Formula; Space group; System; Method; Remark; Result
RbCuAuBr6; P1; -; r2SCAN+U+rVV10; -; "average Bader volume of Rb 29.5 Å3; average Bader volume of Cu 15.1 Å3; average Bader volume of Au 22.4 Å3; average Bader volume of Br 35.4 Å3"
Ti4ZnN2(130) surface; Cmcm; top layer Zn, then 3 Ti; r2SCAN; -; tensile surface stress τ averaged over in-plane directions 2.8 N/m
MgPd5Ag4(110) surface; P4/mmm; 6.7 Å thick film; vdW-DF-C09; doubtful: the cells may differ in a second way, such as a distortion that only some of them made, so their differences needn't come from the stated change; work function Φ 4.77 eV
Ni6ZnAl8(10-11) surface; R-3; top layer half a layer of Zn, then Ni; r2SCAN; -; work function Φ 4.24 eV
CsAgH2Cl4; I222; -; r2SCAN+rVV10; -; "hole effective mass along the a axis 6.3 m0; mh* (∥ b) 9.0 m0; hole effective mass along c 12 m0"
CaSnO3 (calcium tin oxide); R-3; -; r2SCAN; -; "electric field gradient (EFG) Vzz at calcium nuclei 0.80 ×10²¹ V/m²; ηQ(Ca) 0.00; magnitude of CQ(Ca) 0.788 MHz; max. NQR freq. (Ca) 0.169 MHz; electric field gradient (EFG) Vzz at tin nuclei 3.14 ×10²¹ V/m²; ηQ(Sn) 0.00"
AgNiPd3Sn; R3m; -; PBEsol+DMFT; -; "largest long-lived d-shell local moment in the paramagnetic state 0.781 μ_B; largest instantaneous d-shell moment m_inst 1.042 μ_B"
Ce2VCdAs2O2; P-4m2; -; r2SCAN; -; "average Bader volume of Ce 19.0 Å3; average Bader volume of V 13.7 Å3; average Bader volume of Cd 19.0 Å3; average Bader volume of As 28.2 Å3; average Bader volume of O 12.8 Å3"